First-principles data

Formula & Symmetry & Method & Remark & Formation energy [eV atom⁻¹] & experiment \\
\hline
chalcopyrite InAgTe2 & - & r2SCAN+rVV10 & - & -0.33 & formation enthalpy -123 kJ/mol \\
C28H26N2Te2 & P-1 & r2SCAN+rVV10 & - & 0.04 & - \\
B20 MnSi & P213 & revTPSS & - & -0.60 & formation enthalpy -60.7 kJ/mol (298 K) \\
vysotskite (PdS) & P42/m & optB88-vdW & - & -0.42 & formation enthalpy -75 kJ/mol, or -0.389 eV/atom \\
C15H12N2O4 & P-1 & r2SCAN+rVV10 & - & -0.12 & - \\
SnMoS3Se & C2/m & PET-OMAD-S (machine-learned potential) & - & -0.45 & - \\
Li4P2O8·4H2O & P21/c & r²SCAN & - & -1.70 & - \\
HfLi2As2 & P-3m1 & HSEsol & - & -0.98 & - \\
Zr5Ru6Sn & Immm & r²SCAN & - & -0.69 & - \\
KEuZnS3 & Cmcm & r2SCAN+rVV10 & - & -1.55 & - \\
SnGeN2 & I-42d & GGA-PBEsol & - & 0.24 & - \\
Cu2MgGeTe4 & I-42m & revTPSS & doubtful: it includes the strain energy of another functional's geometry & -0.21 & - \\
La2KCl7 & Cmmm & r2SCAN+rVV10 & - & -2.65 & - \\
Zn4CdSe5 & I4/mmm & HSE & doubtful: it includes the strain energy of another functional's geometry & -0.53 & - \\
Zn15Pd2Ba2 & R-3m & r²SCAN & - & -0.25 & - \\
Ta2Ac3N5S2 & I4/mmm & r²SCAN & - & -1.87 & - \\
MoTl2Se4 & P31m & r²SCAN & - & -0.35 & - \\
MnCaSe2 & R-3m & r²SCAN & - & -1.57 & - \\
K5SiP3 & Pnma & r2SCAN+rVV10 & - & -0.56 & - \\
FeVO3 & R3c & BEEF-vdW & - & -1.78 & - \\
Rh2TaMg & I4/mmm & vdW-DF-cx & - & -0.55 & - \\
NaRb2BO3 & C2 & r²SCAN & - & -2.07 & - \\
ScTiAs2 & R-3m & r²SCAN & - & -1.27 & - \\
NbTi3Ge2 & Pmc21 & r²SCAN & - & -0.62 & - \\